r2SCAN predicts that BaZn in Pm-3m has a cell volume V (2 atoms) of 67.90 Å³.
r2SCAN predicts that La13Sc11O36 in P-1 has a cell volume V of 819.6 Å³, a number of atoms in the cell of 60 and a volume per atom of 13.66 Å³.
PBE0 gives In6PSb3As2 in C2 a cell volume V (24 atoms) of 743.2 Å³ and a volume per atom of 30.97 Å³.
PET-OMat-S+D3(BJ) (machine-learned potential) gives Cs2HfBrCl4I in I4mm a cell volume V (18 atoms) of 621.5 Å³.
r2SCAN gives Ta2VMoC4 in R3m a cell volume V (hexagonal axes, 24 atoms) of 249.8 Å³ and a volume per atom of 10.41 Å³.
r2SCAN gives Au12Sn3Sb in Pmm2 a cell volume V (16 atoms) of 309.9 Å³.
r²SCAN+rVV10 gives Li9Sr2Cu19 in P-3m1 a cell volume V of 489.9 Å³ and a number of formula units Z of 1.
vdW-DF3-opt1 gives ZrS3 in P21/m a cell volume V (8 atoms) of 163.5 Å³ and a volume per atom of 20.44 Å³.
r2SCAN gives Ta2WMoP4 in P-6m2 a cell volume V of 120.6 Å³ and a number of formula units Z of 1.
LAK gives AgCuPdSb in F-43m a cell volume V (16 atoms) of 291.0 Å³.
PBE predicts that HfGeO4 in P2/c (remark: doubtful) has a cell volume V (12 atoms) of 128.2 Å³.
r2SCAN gives CmHfTa3C5 in P2_1/m a cell volume V (20 atoms) of 244.8 Å³.
HSE06 predicts that RbLiCl2 in Cmcm has a cell volume V of 436.7 Å³ and a number of atoms in the cell of 16.
SevenNet-0 (machine-learned potential) gives Al3BSb3As in Amm2 a cell volume V of 398.9 Å³ and a number of atoms in the cell of 16.
HSE12s predicts that Sn3Ge2C in I-4m2 has a cell volume V (Z = 2) of 285.5 Å³.
r2SCAN gives CaSc5Au6 in Immm a cell volume V (24 atoms) of 478.3 Å³ and a volume per atom of 19.93 Å³.